Simulation summary

## Ag3IrCl7 in Cm
r²SCAN+rVV10 results
average net Bader charge per Ag atom: 0.66 e
average net Bader charge per Ir atom: 1.12 e
average net Bader charge per Cl atom: -0.44 e

## VO2F in Cc
DFT (r2SCAN) results
average net Bader charge per V atom: 2.37 e
average net Bader charge per O atom: -0.85 e
average net Bader charge per F atom: -0.68 e